First-principles data

| formula | symmetry | system | theory | result |
|---|---|---|---|---|
| Sm(0001) deposited on hexagonal GaN(10-10), fit 3 | - | - | r2SCAN+rVV10 | shortest nearest-neighbor distance across the interface 2.46 angstrom; dipole-induced potential shift at the interface -0.602 eV |
| trigonal RbYHgI6 | P312, #149 | - | r2SCAN+rVV10 | average QTAIM atomic volume of Rb 30.3 Å³; average QTAIM atomic volume of Y 16.0 Å³; average QTAIM atomic volume of Hg 23.1 Å³; average QTAIM atomic volume of I 53.9 Å³ |
| La2MnNi9 | Cmmm | - | r2SCAN+SOC | magnetocrystalline anisotropy constant 0.20 MJ/m³; anisotropy energy E_ani 0.070 meV per magnetic atom; μ₀H_a 1.1 T; magnetic hardness parameter √(K/(μ₀M_s²)) 1.12; theoretical maximum energy product 39 kJ/m³; spin part of the magnetisation 0.44 T |
| rhombohedral Ir6SnPb5 | R32, #155 | - | GGA-PBEsol | density of states N(E) averaged over approximately EF ± 0.4 eV 0.575 states/eV per atom; isotropic shear modulus μ (Hill approximation) 50.56 GPa; Young's modulus (Voigt–Reuss–Hill average) 136.3 GPa; frequency of the highest optical mode at Γ in the computed cell 180.9 1/cm; ΔH_mix relative to IrSn (P63/mmc) and IrPb (P63/mmc) 0.318 meV per atom; Voigt-Reuss-Hill Poisson ratio ν_VRH 0.348 |
| Ba2NiPt4Ge3 | P-4m2 | - | r²SCAN | Ni–Pt nearest-neighbor distance 2.55 angstrom; Pt–Ge nearest-neighbor distance 2.55 angstrom; Ba–Ni nearest-neighbor distance 3.35 angstrom |
| tetragonal Co2AlSi | P4/mmm, #123 | - | HSE | lowest ω_opt(Γ) (< 0 if imaginary) 216.4 1/cm |
| orthorhombic MgZn2S3 | Cmc21, #36 | electrons | r2SCAN+SOC | S (300 K, doping 1e+18 cm⁻³) -307 uV/K; S (300 K, doping 1e+19 cm⁻³) -131 uV/K; S (300 K, doping 1e+20 cm⁻³) -35 uV/K |
| tetragonal Hf2MoAg | P4/mmm, #123 | - | r²SCAN | ωp 4.76 eV; RMS Fermi velocity 4.75 ×10⁵ m/s; product of resistivity and mean free path 10.9 ×10⁻¹⁶ Ω m²; minimum plasma energy ħω_p 4.60 eV; maximum plasma energy ħω_p 5.05 eV; product of bulk resistivity and mean free path (ρ0λ) along the optimal axis 10.2 ×10⁻¹⁶ Ω m² |
| rhombohedral Y8PSe4S3 | R-3m, #166 | neutral native selenium interstitial (Se_i), 32-site supercell | r²SCAN | maximum host-atom displacement 0.512 angstrom |
| La2HfSe5 | Pnma | at 600 K | r²SCAN | phonon thermal conductivity in the a direction inside one 100 nm grain 0.55 W/mK; b-axis κph within one 100 nm crystallite 0.89 W/mK; lattice thermal conductivity along the c axis within a single 100 nm grain 0.72 W/mK |
| cubic YRh2Ga | Fm-3m, #225 | - | r²SCAN | average net Bader charge per Y atom 1.61 e; average net Bader charge per Rh atom -0.91 e; average net Bader charge per Ga atom 0.21 e |
| orthorhombic Au4Mg3 | Immm, #71 | - | SevenNet-l3i5 (machine-learned potential) | isotropic shear modulus μ (Hill approximation) 15.59 GPa; Young's modulus (Voigt–Reuss–Hill average) 44.18 GPa; Voigt-Reuss-Hill Poisson ratio ν_VRH 0.417 |
| tetragonal SrPd4Si4 | I4/m, #87 | - | r²SCAN | cell volume per atom 18 A^3/atom |
| tetragonal Ba5Dy8Zn4O21 | I4/m, #87 | - | r²SCAN | bulk modulus B 134 GPa |
| hexagonal HfZrBiAs | P63mc, #186 | - | r²SCAN | ωp 2.36 eV; RMS Fermi velocity 4.28 ×10⁵ m/s; product of resistivity and mean free path 42.0 ×10⁻¹⁶ Ω m²; minimum plasma energy ħω_p 2.16 eV; maximum plasma energy ħω_p 2.45 eV; product of bulk resistivity and mean free path (ρ0λ) along the optimal axis 38.4 ×10⁻¹⁶ Ω m² |
| orthorhombic Sm2ThS5 | Pnma, #62 | temp. 600 K | r²SCAN | cutoff frequency for 50% of the phonon heat transport 36 1/cm; cutoff frequency for 90% of the phonon heat transport 105 1/cm |